Calculated properties

We ran r2SCAN+rVV10 on lanthanum(0001) (P63/mmc) grown on Ca4Bi2O(001) (I4/mmm) and found that its shortest distance across is 3.60 Å and its interface dipole is 0.83 eV.
When TaMoN(001) (P4/nmm) grown on GST124(0001) (R-3m) is calculated with r2SCAN+rVV10, the shortest distance across is 3.03 Å.
We ran r2SCAN+rVV10 on InGaO3(10-12) (P63/mmc) grown on SiC2N4(100) (Pn-3m) and found that its shortest distance across is 1.62 Å.
When Ta2Ni(101) (I4/mcm) grown on zirconia(110) (Fm-3m) is calculated with r2SCAN+rVV10, the shortest distance across is 2.00 Å and the interface dipole is 1.17 eV.